Simulation summary

We ran rev-vdW-DF2 on Mo$_{2}$TiSe$_{3}$Te$_{3}$ (space group P3m1) and found that its conventional cell volume is 206.5 Å³ and its number of formula units Z is 1.
We ran DFT (LDA) on potassium lithium tungsten oxide (KLiWO$_{4}$) (space group I-4) (remark: doubtful: it relaxed to a cell whose proportions differ from the given one's by over 8%) and found that its cell volume V (Z = 2) is 210.6 Å³.
We ran DFT (r2SCAN) on nickel tin arsenide (Ni$_{6}$SnAs) (space group P4/mmm) and found that its unit-cell volume is 94.81 Å³, its number of formula units Z is 1 and its volume per atom is 11.85 Å³.
When HfSiSe (space group P4/nmm) is calculated with DFT (r2SCAN), the unit-cell volume (6 atoms) is 115.7 Å³.
When the Ti-W-Mo-Ni compound TiWMoNi (space group F-43m) is calculated with DFT-PBE, the volume of the unit cell is 236.4 Å³ and the number of formula units Z is 4.
When niobium vanadium oxide (Nb$_{3}$VO$_{8}$) (space group C222) is calculated with WC, the cell volume V is 272.0 Å³ and the number of atoms in the cell is 24.
We ran DFT (r2SCAN) on zirconium selenide (Zr$_{2}$Se) (space group P6$_{3}$/mmc) and found that its unit cell volume (6 atoms) is 131.6 Å³ and its volume per atom is 21.94 Å³.
When Hf3Sc3Ru4Ga2 (space group I4/mmm) is calculated with PET-OMAD-S (machine-learned potential), the cell volume (Z = 2) is 404.1 Å³.